DFT results

CsKPdTe2 in Imm2 by r2SCAN+rVV10 shifted to the HSE06 gap => refractive index for 589 nm light polarised parallel to the a-axis 4.48, index of refraction along b at a wavelength of 589 nm 3.23, refractive index along the c axis at 589 nm 2.28
m-ZrO2, carbon–chlorine defect pair (C_O–Cl_O) by DFT (r2SCAN) (remark: a level of C_O–Cl_O may be missing) => binding energy (isolated defects minus complex) for (C_O–Cl_O)^4+ formed from C_O^3+ + Cl_O^1+ -0.16 eV, binding energy (isolated defects minus complex) for (C_O–Cl_O)^3+ formed from C_O^2+ + Cl_O^1+ 0.22 eV, binding energy (isolated defects minus complex) for (C_O–Cl_O)^1- formed from C_O^2- + Cl_O^1+ 0.55 eV, binding energy (isolated defects minus complex) for (C_O–Cl_O)^2- formed from C_O^2- + Cl_O^0 0.35 eV
pyrite-type MgSe2 in Pa-3, iodine replacing selenium (I_Se) by r2SCAN with HSE06 band edges => luminescence band width at 300 K for capture of a hole by the defect with charge -1 0.40 eV
Sc6Ni16Ga7 in Fm-3m by DFT (r2SCAN) (remark: metallic, and in good metals electrons carry most of the heat) => bulk/shear modulus ratio 2.17, vl 5.71 km s⁻¹, transverse elastic wave velocity vt 3.05 km s⁻¹, average elastic wave velocity vm 3.41 km s⁻¹, ΘD 427 K, theoretical minimum κL 1.2 W m-1 K-1
C15 CeNi2 by DFT (r2SCAN) => ρ 9.47 g cm⁻³, energy relative to the most stable decomposition products 35 meV atom⁻¹, cohesive energy of the solid 4.74 eV/atom, electronic DOS g(EF) 1.44 per eV per atom
SrAg2Si2 in I4/mmm by DFT (LDA) => electronic density of states near the Fermi level (within about 0.2 eV) 0.299 states/eV per atom
film of Ir (111) on YTaO4 (010) by r2SCAN+rVV10 (remark: this method failed a lab check: a work of adhesion's change between two substrates) => reversible work per unit area to separate the interface into two free surfaces 0.790 J m⁻², adhesion work (no more than twice the surface energy of the metal) 0.793 J m⁻², contact angle 137 deg
MnZnSb in P2_1/m by r2SCAN + spin-orbit coupling => magnetic anisotropy energy density 0.31 MJ/m³, magnetocrystalline anisotropy energy 0.11 meV per magnetic atom
BaCa2PAs in P4mm by DD-r2SCANH => computed band gap 2.77 eV
ScInW2N6 in Pm, -3% biaxial strain in the (100) plane by DFT-PBEsol => computed band gap 1.34 eV
Ru7Rh in Fm-3m by DFT-PBEsol => volume per atom 13.4 Å^3/atom
Al4N2PSb in Cm by SevenNet-l3i5 (machine-learned potential) => polycrystalline shear modulus in the Voigt-Reuss-Hill approximation 24.01 GPa, Hill-averaged Young's modulus 66.17 GPa, Hill-averaged Poisson ratio 0.378, longitudinal sound speed in the polycrystalline material 5.605 km s⁻¹, speed of sound (shear waves, polycrystal) 2.483 km s⁻¹, Debye temperature derived from elastic moduli 335.5 K
YbAg in Pm-3m, (111) surface, terminated by half a plane of Ag over Yb by DFT (r2SCAN) => work function φ 3.02 eV
α-AlF3, magnesium replacing aluminum (Mg_Al) by hybrid DFT (HSE06) (remark: further charges may be stable) => (0/1−) acceptor level above the valence band 1.24 eV, (0/1−) acceptor level below the conduction band 9.28 eV
Cu2BeO2 in I41/acd by DFT (r2SCAN) => computed band gap 1.75 eV
La4SbAsSe2 in P2/m, recoil-free γ-ray resonance absorption by antimony-121 by r2SCAN+rVV10 => isomer shift (IS) at the Sb site relative to InSb 1.17 mm/s, signed quadrupole coupling constant (QCC) of Sb -0.70 mm/s, Vzz(Sb) 1.59 ×10²¹ V/m², electric field gradient asymmetry η at the antimony nucleus 0.30
FeRh7 in Fm-3m by DFT (r2SCAN) => volume dependence of the magnetic moment, ∂ln m/∂ln V 0.56, bulk modulus B 264 GPa
BaSr4U3O14 in Cmce by hybrid DFT (HSE06) => computed band gap 3.98 eV
amorphous Sn0.08Ge0.06Te0.86 by r2SCAN with HSE06's shift (remark: a learned potential made the glass) => refractive index at 1550 nm 5.040
KLiMnO2 in C2/m by r2SCAN+U => vibrational free energy F_vib at T = 50 K 55 meV atom⁻¹, vibrational free energy F_vib at T = 100 K 53 meV atom⁻¹, vibrational free energy F_vib at T = 200 K 42 meV atom⁻¹, vibrational free energy F_vib at T = 298 K 22 meV atom⁻¹, vibrational free energy F_vib at T = 600 K -77 meV atom⁻¹, vibrational free energy F_vib at T = 1000 K -265 meV atom⁻¹
Ca2Ag2Al in Immm by HSE12s (remark: without LO-TO splitting) => highest phonon wavenumber at q = 0 (without LO–TO splitting) 244 cm-1
Sc5Pt6In in Immm by DFT (r2SCAN) => real part ε1 of the complex permittivity for 633 nm light -6.8, imaginary part of the dielectric function at 633 nm 7.7
YSc2InN4 in I4/mmm, +2% uniaxial strain along [110], other dimensions held by GW (G₀W₀@PBEsol) => computed band gap 1.64 eV
Y5Al3C4 in P4/mbm, (210) surface, terminated by Y over Y and YAlC2 and, on the other side, terminated by YC over Al by DFT (r2SCAN) => average surface energy 1.57 J m⁻², average isotropic surface stress (positive = tensile) 1.0 N/m
Sc2Se3 in Fddd by SG4 => volume per atom 23.1 Å^3/atom
Mg3PtIn in C2/m by DFT (r2SCAN) => N(EF) with SOC 0.24 per eV per atom
TiNiAg in I4mm, (110) surface, 13.4 Å film by DFT (LDA) (remark: doubtful: it includes the strain energy of another functional's geometry) => surface energy 1.89 J m⁻²
Ga2GeSe in I-42d, iron replacing gallium (Fe_Ga), in the growth that favours it most by r2SCAN with HSE06 band edges (remark: further charges may be stable) => ΔEf(q = 0) with the Fermi energy at the VBM 1.92 eV, ΔEf(q = -1) with the Fermi energy at the VBM 2.64 eV, ΔEf(q = -2) with the Fermi energy at the VBM 4.19 eV
monoclinic Ba2BiTaO6 by DFT (r2SCAN) => E_form -2.77 eV/atom
Hf2Zr2O in P4/mmm by BEEF-vdW => lowest zone-center optical phonon frequency (negative if imaginary) 108.5 cm-1
Sr3GaN3 in P6_3/m, hydrogen in an interstitial position (H_i) by r2SCAN with HSE06 band edges => (1+/0) donor level above the valence band 1.41 eV, (1+/0) donor level below the conduction band 0.02 eV
Ca3ScRhO6 in R-3c by DFT (r2SCAN) => magnitude of the O quadrupole coupling constant 4.38 MHz, highest zero-field quadrupole resonance frequency of the O nuclei 1.31 MHz